DFT results

r²SCAN predicts that rhombohedral Sc2RhZn16 [#160] has a cell volume V (hexagonal axes, 57 atoms) of 846.4 Å³.

r²SCAN predicts that orthorhombic In2GaAs3 [#44] has a cell volume V (Z = 2) of 317.6 Å³.

r²SCAN gives monoclinic Gd2O2(OH)Cl [#6] a cell volume V of 99.05 Å³ and a number of formula units Z of 1.

mBEEF gives hexagonal Ca2Cu2BiAs [#187] a cell volume V of 135.8 Å³ and a number of formula units Z of 1.

r2SCAN+U+rVV10 predicts that monoclinic potassium tetrachloroferrate(III) [#14] has a cell volume V (Z = 2) of 301.3 Å³.

GGA-PBEsol gives rhombohedral Sn2Zn2SSe3 [#160] a cell volume V (hexagonal axes, 24 atoms) of 642.6 Å³.

r2SCAN+rVV10 predicts that orthorhombic CuHgBeAlTe4 [#17] has a cell volume V of 439.2 Å³ and a number of atoms in the cell of 16.

vdW-DF3-opt2 gives LiCdCl3 [R-3m] a cell volume V (hexagonal axes, Z = 6) of 747.0 Å³.

LDA gives MgCu2GeO4 [I-4] a cell volume V of 182.3 Å³ and a number of formula units Z of 2.

HSE06 gives orthorhombic LaPt2Au2 [#71] a cell volume V of 204.8 Å³, a number of formula units Z of 2 and a volume per atom of 20.48 Å³.

PET-OMat-S+D3(BJ) (machine-learned potential) gives orthorhombic SbSeCl [#36] a cell volume V of 335.0 Å³ and a number of atoms in the cell of 12.

r²SCAN predicts that tetragonal Y5SiSe4 [#87] has a cell volume V (20 atoms) of 485.4 Å³.

HSE12 gives rhombohedral HfNbBN [#160] a cell volume V (hexagonal axes) of 143.3 Å³ and a number of formula units Z of 3.

AM05 predicts that tetragonal Mg4AuGa [#97] has a cell volume V of 238.3 Å³ and a number of formula units Z of 2.

GGA-PBEsol gives BaB2GeO6 [R-3] a cell volume V (hexagonal axes) of 350.4 Å³ and a number of atoms in the cell of 30.

r²SCAN gives La3AuGa2 [P4/mmm] a cell volume V of 161.2 Å³ and a number of atoms in the cell of 6.

MACE-MPA-0 (machine-learned potential) predicts that tetragonal Sc4HfTiIn6 [#139] has a cell volume V of 522.6 Å³ and a number of formula units Z of 2.

SevenNet-0 (machine-learned potential) gives BaNiO3-type barium titanium sulfide a cell volume V of 235.6 Å³, a number of atoms in the cell of 10 and a volume per atom of 23.56 Å³.

GGA-PBEsol predicts that Ga2AsSb [P-4m2] has a cell volume V of 82.65 Å³ and a number of atoms in the cell of 4.

SevenNet-0 (machine-learned potential) gives orthorhombic barium tetrafluorostannate [#38] a cell volume V of 239.4 Å³ and a number of atoms in the cell of 12.

r2SCAN+rVV10 predicts that monoclinic Cs2At5Cl [#11] has a cell volume V (16 atoms) of 739.7 Å³.

r²SCAN gives tetragonal CsIr10Zn4Al4As2 [#123] a cell volume V of 337.9 Å³ and a number of atoms in the cell of 21.

LDA predicts that Ca2Zn3Se5 [R3m] has a cell volume V (hexagonal axes, Z = 3) of 785.4 Å³.

r²SCAN gives Ti5Se4 [I4/m] a cell volume V of 327.6 Å³ and a number of atoms in the cell of 18.